Simulation summary

According to HSE06+SOC, ZnAl2B28 (P1) has a undoped Seebeck coefficient (600 K) of -117 μV/K and a undoped Seebeck coefficient (900 K) of -97 μV/K.
At the r2SCAN+SOC level, CuInZrSe3 (Cmcm) (remark: The undoped crystal's own electrons and holes change the coefficient by 10 μV/K or more up to 10¹⁹ per cm³ at 600 K and up to 10²⁰ at 900 K, and the second set's often at heavier doping and lower temperature too. Those values hang on the gap, and on giving electrons and holes the same relaxation time. r2SCAN usually makes a gap too narrow. HSE06 gives these bands a gap of 0.78 eV) shows a undoped Seebeck coefficient (300 K) of 49 μV/K, a undoped Seebeck coefficient (600 K) of -10 μV/K and a undoped Seebeck coefficient (900 K) of -15 μV/K.
According to r2SCAN+SOC, CdAs2 (I4122) (remark: The undoped crystal's own electrons and holes change the coefficient by 10 μV/K or more up to 10¹⁸ per cm³ at 600 K and up to 10¹⁹ at 900 K, and the second set's often at heavier doping and lower temperature too. Those values, of which some even have their sign reversed, hang on the gap, and on giving electrons and holes the same relaxation time. r2SCAN usually makes a gap too narrow. HSE06 gives these bands a gap of 0.93 eV) has a undoped Seebeck coefficient (a, 300 K) of -254 μV/K, a undoped Seebeck coefficient (a, 600 K) of -219 μV/K, a undoped Seebeck coefficient (a, 900 K) of -178 μV/K, a undoped Seebeck coefficient (c, 300 K) of -567 μV/K, a undoped Seebeck coefficient (c, 600 K) of -349 μV/K and a undoped Seebeck coefficient (c, 900 K) of -260 μV/K.
At the r2SCAN+SOC level, SiAs2Te4 (R-3m) (remark: The undoped crystal's own electrons and holes change the coefficient by 10 μV/K or more up to 10²⁰ per cm³ at 300 K, up to 10²⁰ at 600 K and up to 10²¹ at 900 K, and the second set's often at heavier doping and lower temperature too. Those values, of which some even have their sign reversed, hang on the overlap, and on giving electrons and holes the same relaxation time. r2SCAN can close a real gap. HSE06 gives these bands a gap of 0.02 eV) shows a undoped Seebeck coefficient (600 K) of -4 μV/K and a undoped Seebeck coefficient (900 K) of -22 μV/K.